DFT results

## BaSiO₃(001) (P2₁2₁2₁) on a ZnTe(110) (F4̄3m) substrate
r2SCAN+rVV10 with HSE06 band edges results
VBO (film relative to the substrate): -2.74 eV
CBO (film relative to the substrate): 1.69 eV

## Ag₂BaSnSe₄(010) (I222) on a GaAs(111)B (F4̄3m) substrate
r2SCAN+rVV10 with HSE06 band edges results
VBO (film relative to the substrate): 0.84 eV
CBO (film relative to the substrate): 0.41 eV

## CdS(110) (F4̄3m) on a CdTe(110) (F4̄3m) substrate
r2SCAN+rVV10 with HSE06 band edges results
VBO (film relative to the substrate): -0.715 eV
CBO (film relative to the substrate): 0.103 eV
expt.: the interface of CdTe with CdS: valence band offset = 0.94 eV (in size), conduction band offset = 0.03 eV (CdTe's edge is the higher, approximate, actual solar-cell interface)

## ZnF₂(100) (P4₂/mnm) on a Ba₅Sb₄(100) (Cmce) substrate, lattice match 2
r2SCAN+rVV10 with HSE06 band edges results
VBO (film relative to the substrate): -4.98 eV
CBO (film relative to the substrate): 0.457 eV